First-principles data

Task: estimate the DFT-r2SCAN result for Ta2Ti5 (space group I4/mmm).
Answer: conventional cell volume (14 atoms) 243.9 Å³

Task: estimate the DFT-r2SCAN result for Au2CuHf3In3Pd3 (space group Imm2).
Answer: conventional cell volume 427.8 Å³, number of formula units Z 2 and volume per atom 17.82 Å³

Task: estimate the DFT-PBEsol result for RuPdAl2 (space group Fm-3m).
Answer: conventional cell volume 215.2 Å³ and number of formula units Z 4

Q: What does r2SCAN+SOC give for AlMo (space group C2/m)?
A: The conventional cell volume is 182.5 Å³ and the number of formula units Z is 6.

Task: estimate the DFT-PBEsol result for Au2InSn (space group R3m).
Answer: conventional cell volume (hexagonal axes, 12 atoms) 270.5 Å³

Task: estimate the rSCAN result for Ag2BeSSnTe3 (space group P1).
Answer: conventional cell volume (8 atoms) 222.2 Å³

Task: estimate the WC result for Cd3PbS2Te2 (space group R3m).
Answer: conventional cell volume (hexagonal axes) 753.0 Å³, number of formula units Z 3 and volume per atom 31.38 Å³

Task: estimate the PET-OMat-S (machine-learned potential) result for As4Ga5Sb (space group Cm).
Answer: conventional cell volume 499.8 Å³ and number of formula units Z 2

Task: estimate the PET-MAD-S 1.6 (machine-learned potential) result for BiIn4Te3 (space group I4/mmm).
Answer: conventional cell volume (Z = 2) 483.5 Å³ and volume per atom 30.22 Å³

Task: estimate the PBE+D3(BJ) result for Sr2OSe (space group R-3m).
Answer: conventional cell volume (hexagonal axes) 276.6 Å³ and number of formula units Z 3

Task: estimate the r2SCAN+U result for MnCrO3 (space group Pna21).
Answer: conventional cell volume (Z = 4) 194.2 Å³ and volume per atom 9.710 Å³

Q: What does rMS-RPBEl give for Mg3La (space group Pm-3m)?
A: The conventional cell volume is 114.7 Å³ and the number of formula units Z is 1.

Task: estimate the DFT-HSE06 result for AgIrTi4 (space group P4/mmm).
Answer: conventional cell volume 97.58 Å³ and number of atoms in the cell 6

Q: What does MACE-MPA-0 (machine-learned potential) give for Ge2HfS8Zr (space group P2)?
A: The conventional cell volume is 337.8 Å³ and the number of formula units Z is 1.

Q: What does DFT (LDA) give for S3SbTl3 (space group R3m)?
A: The conventional cell volume (hexagonal axes) is 528.0 Å³ and the number of formula units Z is 3.

Q: What does DFT-HSE06 give for PtHg2 (space group P4/mmm)?
A: The conventional cell volume is 66.96 Å³ and the number of formula units Z is 1.

Task: estimate the DFT-r2SCAN result for rhombohedral K2Sn2O3 (space group R-3m).
Answer: conventional cell volume (hexagonal axes, Z = 3) 446.6 Å³

Q: What does DFT-PBEsol give for Ba2O6ScSn (space group P4/mmm)?
A: The conventional cell volume is 141.6 Å³ and the number of atoms in the cell is 10.

Task: estimate the DFT-PBE result for Co2La3Sn7 (space group Cmmm).
Answer: conventional cell volume (24 atoms) 599.5 Å³

Q: What does DFT-r2SCAN give for HgKNaO2 (space group P4/nmm)?
A: The conventional cell volume is 211.1 Å³ and the number of atoms in the cell is 10.

Q: What does DFT (LDA) give for InN2Sc (space group P4/mmm)?
A: The conventional cell volume is 46.88 Å³ and the number of formula units Z is 1.

Task: estimate the mBEEF result for Cd5MgS4SeTe (space group Cm).
Answer: conventional cell volume 656.4 Å³ and number of formula units Z 2

Q: What does DFT (LDA) give for Cs3O4Ta (space group I-42m)?
A: The conventional cell volume (Z = 2) is 404.6 Å³.

Q: What does r2SCAN+U give for F12K3Mn3Na2 (space group Pmm2)?
A: The conventional cell volume (Z = 1) is 286.2 Å³.